[PET-MAD-S 1.6 (machine-learned potential)] CdHg3ZnSe5 in Imm2: cell volume = 561.0 Å³, number of formula units Z = 2
[DFT (r2SCAN)] Pd8GaSe2 in P-1: cell volume (Z = 1) = 172.7 Å³, volume per atom = 15.70 Å³
[DFT (PBEsol)] MgCr5Te3Se5 in Cm: cell volume (Z = 2) = 599.2 Å³
[DFT (r2SCAN)] Ac2O2BrCl in P4mm: cell volume = 135.6 Å³, number of formula units Z = 1
[r2SCAN+U] Co2Mn3O9 in P-1: cell volume = 255.1 Å³, number of formula units Z = 2
[PET-OMAD-S (machine-learned potential)] PbMoO5 in Amm2: cell volume (14 atoms) = 212.3 Å³
[hybrid DFT (HSE06)] BeZnSnGeP4 in I-4: cell volume = 319.1 Å³, number of formula units Z = 2
[DFT (PBEsol)] AlPt5P in P4/mmm: cell volume = 103.4 Å³, number of formula units Z = 1
[PET-OMAD-S (machine-learned potential)] InScAl2N4 in Pmm2: cell volume = 94.56 Å³, number of formula units Z = 1
[DFT (r2SCAN)] Li2CN2 in I4/mmm: cell volume (Z = 2) = 116.4 Å³
[DFT (PBE)] RuW2NbO8 in Cmmm: cell volume (Z = 2) = 271.1 Å³
[hybrid DFT (HSE06)] GeTe7S8O32 in P1: cell volume = 740.2 Å³, number of formula units Z = 1
[DFT (PBEsol)] BePd2 in I4/mmm: cell volume = 72.85 Å³, number of atoms in the cell = 6, volume per atom = 12.14 Å³
[EAM (force field)] NiAl6 in Cmcm: cell volume (Z = 4) = 469.6 Å³
[r2SCAN+rVV10] Ba2Ca2Sb2F in I4/mmm: cell volume (Z = 2) = 428.5 Å³
[DFT (r2SCAN)] Sc4Nb2In3C3 in C2/c: cell volume (48 atoms) = 834.7 Å³, volume per atom = 17.39 Å³